Q: What does r²SCAN+rVV10 give for amorphous 49.4SiO2·23.5Al2O3·27.2HfO2 (remark: a learned potential made the glass)?
A: The gravimetric density is 4.240 g/cc, the Young's modulus (Y) is 103.811 GPa, the mean cation coordination number is 4.682, the mean bond length ⟨d⟩ is 1.831 Å and the formation energy is -3.186 eV per atom.

Task: estimate the DFT-r2SCAN result for LaZnGe (space group Imma, No. 74).
Answer: volumetric mass density 6.565 g/cc, average nearest-neighbor distance 2.715 Å, unit cell dimension a 4.271 Å, unit cell dimension b 8.843 Å, cell length c 7.418 Å and Ge-site bond length averaged over the 4 nearest neighbours 2.708 Å

Task: estimate the DFT-r2SCAN result for Ba4Hf3Se10 (space group I4/mmm, No. 139).
Answer: volumetric mass density 6.215 g/cc, average nearest-neighbor distance 2.793 Å, unit cell dimension a 5.198 Å, cell length c 37.07 Å and average first-shell bond length around the Se site 2.614 Å

Q: What does r²SCAN+rVV10 give for CsIn2SbAs (space group Pmmn, No. 59)?
A: The volumetric mass density is 5.50 g/cc, the formation energy with respect to competing phases is 53 meV per atom, the cohesive energy (E_coh) is 2.80 eV per atom and the density of states at the Fermi level is 0.15 per eV per atom.

Task: estimate the DFT-HSE06 result for NaLa2TlSe3S (space group C2/m, No. 12) (C2/m ordered phase, 50% dissimilar pairs).
Answer: volumetric mass density 5.313 g/cc, average nearest-neighbor distance 3.015 Å, unit cell dimension a 15.10 Å, unit cell dimension b 8.728 Å, cell length c 8.971 Å and conventional unit cell angle β 125.0 deg

Q: What does r²SCAN+rVV10 give for La5Cu3Ga2Si3BrF (space group R3m)?
A: The volumetric mass density is 5.93 g/cc, the formation energy with respect to competing phases is 25 meV per atom, the cohesive energy (E_coh) is 4.94 eV per atom and the density of states at the Fermi level is 0.50 per eV per atom.

Q: What does r²SCAN+rVV10 give for Sr3Ge2O7 (space group I4/mmm)?
A: The volumetric mass density is 5.98 g/cc, the formation energy with respect to competing phases is 46 meV per atom and the cohesive energy (E_coh) is 5.49 eV per atom.

Q: What does DFT-PBEsol give for Cr2Sn (space group I4/mmm)?
A: The volumetric mass density is 8.824 g/cc, the average nearest-neighbor distance is 2.548 Å, the unit cell dimension a is 3.066 Å, the cell length c is 8.919 Å and the Sn-site bond length averaged over the 14 nearest neighbours is 2.833 Å.

Task: estimate the PBE0 result for RbTlEr4Ta2W4O24 (space group P-1).
Answer: volumetric mass density 5.54 g/cc and formation energy with respect to competing phases 35 meV per atom

Task: estimate the DFT-r2SCAN result for In2NbO3 (space group P2_1/c, No. 14).
Answer: volumetric mass density 6.18 g/cc, cohesive energy (E_coh) 5.21 eV per atom and density of states at the Fermi level 0.16 per eV per atom

Task: estimate the r²SCAN+rVV10 result for a-Ge35Te31Se34 (remark: a learned potential made the glass).
Answer: gravimetric density 4.901 g/cc, Young's modulus (Y) 21.028 GPa, mean coordination 2.693, mean bond length ⟨d⟩ 2.521 Å and formation energy -0.071 eV per atom

Q: What does DFT-r2SCAN give for ThC (space group P3m1, No. 156)?
A: The volumetric mass density is 10.52 g/cc, the cohesive energy (E_coh) is 7.16 eV per atom and the density of states at the Fermi level is 0.336 per eV per atom.
When ThC (Fm-3m) is measured, the density is 10.7 g/cm³. When ThC (cubic, Fm-3m) is measured, the cohesive energy is 7.35 eV per atom (atomization energy from thermochemical data at 298 K).

Task: estimate the r²SCAN+rVV10 result for amorphous 55.6TiO2·11.1Al2O3·33.3TeO2 (remark: a learned potential made the glass).
Answer: specific mass 4.31 g/cc

Q: What does DFT-r2SCAN give for Ti5VC3 (space group C2/m, No. 12)?
A: The volumetric mass density is 4.67 g/cc, the formation energy with respect to competing phases is 68 meV per atom, the cohesive energy (E_coh) is 6.35 eV per atom and the density of states at the Fermi level is 0.59 per eV per atom.

Task: estimate the DFT-r2SCAN result for RbBa2PO3NF (space group P21/c).
Answer: volumetric mass density 5.10 g/cc, formation energy with respect to competing phases 58 meV per atom and cohesive energy (E_coh) 5.10 eV per atom

Q: What does DFT-r2SCAN give for Al3GaP2As2 (space group Amm2)?
A: The volumetric mass density is 3.478 g/cc, the average nearest-neighbor distance is 2.399 Å, the unit cell dimension a is 3.940 Å, the unit cell dimension b is 7.880 Å, the cell length c is 11.15 Å and the average nearest-neighbor distance around P (CN = 4) is 2.387 Å.